Cu3MnSe4 in I-42m | r²SCAN | average phonon frequency of the Cu atoms 135 1/cm | average phonon frequency of the Mn atoms 179 1/cm | average phonon frequency of the Se atoms 142 1/cm
Al2Zr3P8O24F10 in P-1 | r²SCAN+rVV10 | ΔEf -3.0 eV/atom
Ti₅Ga₂Sn₂ in P2₁/c | r²SCAN | average volume per atom 18 Å³ per atom
Au₂SbAsTe₂ in P2₁ | AMSET without the carriers' screening of phonons (r²SCAN's bands fitted to HSE06's, with spin-orbit coupling) | AMSET-calculated mobility at 600 K for an electron concentration of 10¹⁹ cm⁻³ 321 cm²/(V s)
Sc₅Zr₇Ni₈Cu₄Sn₁₂ in Pm | r²SCAN | bulk modulus B 115 GPa
ordered Fe₂NiGe₀.₅Si₀.₅ in P4̄m2 | r²SCAN + spin-orbit coupling | μ_orb of Ni (spins ∥ c) 0.027 μB | orbital contribution to the Ni magnetic moment with spins oriented along the a axis 0.027 μB
Ho₃Os₄Ge₁₃ in Pm3̄n | r²SCAN | Bader partial charge averaged over Ho sites 1.69 e | Bader partial charge averaged over Os sites -1.01 e | Bader partial charge averaged over Ge sites -0.08 e
Sr₆P₃N in R3̄ | r²SCAN+rVV10 shifted to the HSE06 gap | ordinary index no at 589 nm (E ⊥ c) 2.90 | c-axis refractive index at 589 nm 2.85